Calculated properties

| Crystal | Symmetry | Case | Theory | Gd isomer shift relative to the SmPd3 source [mm/s] | Gadolinium nuclear quadrupole coupling e²Qq [mm/s] | Principal EFG component Vzz at the Gd site [×10²¹ V/m²] | Electric field gradient asymmetry η at the gadolinium nucleus |
|---|---|---|---|---|---|---|---|
| gadolinium chromium boride GdCrB4 | Pbam | 155Gd Mössbauer spectrum | r2SCAN meta-GGA | 0.48 | -2.32 | -5.27 | 0.77 |
| rubidium gadolinium selenide RbGdSe2 | R-3m | 155Gd Mössbauer spectrum | r2SCAN+rVV10 | 0.52 | 1.42 | 3.22 | 0.01 |